Within r2SCAN meta-GGA, Cu2SF (Imma) (remark: metallic, and in good metals electrons carry most of the heat) is found to have a bulk over shear modulus of 2.95, a longitudinal sound speed of 3.76 km/s, a transverse sound speed of 1.82 km/s, a mean sound speed of 2.04 km/s, a Debye temperature of 253 K and a minimum lattice thermal conductivity of 0.71 W/(m K).